Computed values

When BaS6W2 [#12] is calculated with PET-MAD-S 1.6 (machine-learned potential), the cell volume is 457.2 Å³ and the number of formula units Z is 2.